crystal  space group  functional  result
AlBCr  Cmcm, #63  r2SCAN  unscreened Drude plasma energy 1.99 eV; lowest unscreened intraband plasma energy over electric-field directions 1.24 eV; lowest volume plasmon energy E_p 22.04 eV; solar absorptance of an opaque sample 50 %; light transmittance τ_v of a 10 nm layer 20 %; width of the hyperbolic frequency range 0.00 eV
CaMg2Au2In2  R-3m  r2SCAN  unscreened Drude plasma energy 5.64 eV; lowest unscreened intraband plasma energy over electric-field directions 5.25 eV; lowest volume plasmon energy E_p 10.50 eV; localized surface plasmon resonance quality factor −ε_1/ε_2 at 633 nm 0.82; solar absorptance of an opaque sample 33 %; light transmittance τ_v of a 10 nm layer 43 %
AsSn3Ta12  Pmmm, #47  r2SCAN  unscreened Drude plasma energy 3.22 eV; lowest unscreened intraband plasma energy over electric-field directions 3.15 eV; lowest volume plasmon energy E_p 19.90 eV; solar absorptance of an opaque sample 43 %; light transmittance τ_v of a 10 nm layer 17 %; width of the hyperbolic frequency range 0.00 eV
Rh3W2Zn  P4/mmm, #123  r2SCAN  unscreened Drude plasma energy 6.29 eV; lowest unscreened intraband plasma energy over electric-field directions 5.52 eV; lowest volume plasmon energy E_p 13.86 eV; solar absorptance of an opaque sample 36 %; light transmittance τ_v of a 10 nm layer 13 %; width of the hyperbolic frequency range 0.00 eV
GaMgRh4Sc2  R-3m, #166  r2SCAN  unscreened Drude plasma energy 4.35 eV; lowest volume plasmon energy E_p 12.94 eV; localized surface plasmon resonance quality factor −ε_1/ε_2 at 633 nm 0.32; solar absorptance of an opaque sample 42 %; light transmittance τ_v of a 10 nm layer 34 %; width of the hyperbolic frequency range 0.00 eV
Pd3RuY4  P4/mmm, #123  r2SCAN  unscreened Drude plasma energy 5.01 eV; lowest unscreened intraband plasma energy over electric-field directions 4.67 eV; lowest volume plasmon energy E_p 11.35 eV; localized surface plasmon resonance quality factor −ε_1/ε_2 at 633 nm 0.45; solar absorptance of an opaque sample 39 %; light transmittance τ_v of a 10 nm layer 39 %
Sc3Zr3TaN8  R-3m  r2SCAN  unscreened Drude plasma energy 4.60 eV; lowest volume plasmon energy E_p 1.73 eV; optical transparency window width ΔE above the plasmon 1.01 eV; solar absorptance of an opaque sample 57 %; light transmittance τ_v of a 10 nm layer 87 %; width of the hyperbolic frequency range 0.00 eV
GaYZr2  Cmcm, #63  r2SCAN  unscreened Drude plasma energy 2.97 eV; lowest unscreened intraband plasma energy over electric-field directions 2.23 eV; lowest volume plasmon energy E_p 14.09 eV; localized surface plasmon resonance quality factor −ε_1/ε_2 at 633 nm 0.36; solar absorptance of an opaque sample 40 %; light transmittance τ_v of a 10 nm layer 33 %